DFT results

| Formula | Symmetry | System | Method | Remark | Result |
|---|---|---|---|---|---|
| Ba3Fe3N5 | P-1 | - | r2SCAN | - | elastic shear modulus 33.9 GPa; Young's modulus (Y) 88.4 GPa; lateral contraction ratio ν 0.31; crystal density 5.80 g cm⁻³; modulus of hydrostatic compression 73.4 GPa; AU 0.62 |
| orthorhombic SrTa2O6(001)/cubic Bi2Sn2O7(110) stack | - | - | r²SCAN+rVV10 with HSE06 band edges | - | valence band step from Bi2Sn2O7 to SrTa2O6 -0.573 eV |
| B4PAsSb2 | R3m | - | r2SCAN | - | V/N 15.4 A^3/atom |
| Ca2NiIrO6 | C2/m | - | r²SCAN+U shifted to the HSE06 gap | - | refractive index n (λ → ∞) 2.60; optical permittivity ε_opt 6.77; refractive index at a wavelength of 589 nm 3.46; double refraction at long wavelengths 0.080; birefringence value (Δn) at λ = 589 nm 0.532; direct-transition absorption onset at α = 1 × 10⁴ cm⁻¹ 1.94 eV |
| BaCeAgTe2Se | Cmcm | - | r²SCAN+rVV10 | - | theoretical energy gap 0.76 eV |
| SrCuScTe2Se | Cmcm | - | r²SCAN+rVV10 and r²SCAN | - | average longitudinal optical (LO) phonon energy 25 meV |
| melilite-type Ca2ZnSi2O7 | - | - | r2SCAN | - | wavenumber of the most intense Raman band 909 1/cm; area fraction of the most intense Raman line in per cent 27; absolute Raman scattering efficiency of the strongest line 28 ×10⁻⁹ per cm per sr; sum of the scattering efficiencies of all Raman lines 110 ×10⁻⁹ per cm per sr; mean ε∞ 2.88 |
| α-quartz SiO2 | P3221 | B on Si's site next to B on Si's site | HSE06 | shallow levels aren't counted | q_min (most negative stable charge) -2 e |